Calculated properties

formula; space group; method; remark; B/G; compressional wave velocity [km s⁻¹]; shear-wave speed c_s [km s⁻¹]; Debye velocity [km s⁻¹]; T_Debye [K]; amorphous limit of the lattice thermal conductivity [W m⁻¹ K⁻¹]; experimental value
Rh5 Ti1 Zn2; #139; r²SCAN; metallic, and in good metals electrons carry most of the heat; 2.14; 5.81; 3.12; 3.48; 433; 1.2; -
Sn1 Sr3 Te4; #123; r²SCAN+rVV10; -; 1.67; 3.66; 2.11; 2.35; 212; 0.40; -
Al1 Sr4 Zn3; #25; r²SCAN; metallic, and in good metals electrons carry most of the heat; 2.19; 3.46; 1.84; 2.06; 193; 0.40; -
Co4 Pt1 V1; #191; r²SCAN; metallic, and in good metals electrons carry most of the heat; 2.08; 5.42; 2.93; 3.27; 425; 1.2; -
maricite-type NaMnPO4; -; r²SCAN+U; -; 2.17; 6.49; 3.47; 3.87; 512; 1.5; -
Ba1 Cu1 Ir1 Zn1; #160; r²SCAN; metallic, and in good metals electrons carry most of the heat; 2.78; 3.52; 1.73; 1.95; 205; 0.48; -
Ir1 Ni4 Zr1; #216; r²SCAN; metallic, and in good metals electrons carry most of the heat; 2.02; 5.75; 3.14; 3.50; 448; 1.2; -
Ca1 Cs10 Sn12; #217; r²SCAN; -; 1.90; 2.45; 1.36; 1.52; 127; 0.23; -
Nb3 Si1; #82; r²SCAN; metallic, and in good metals electrons carry most of the heat; 2.75; 6.07; 3.01; 3.37; 390; 1.0; Nb3 Si1 (A15, Pm-3n): Debye temperature = 310 K
N1 Sc3 Zn1; #65; r²SCAN; metallic, and in good metals electrons carry most of the heat; 1.42; 6.83; 4.11; 4.55; 526; 1.3; -
Al20 Ca1 Cr2; #227; r²SCAN; metallic, and in good metals electrons carry most of the heat; 1.61; 7.24; 4.22; 4.68; 551; 1.4; -
As1 P1 Pt1; #198; r²SCAN; -; 1.48; 5.72; 3.41; 3.77; 438; 1.1; -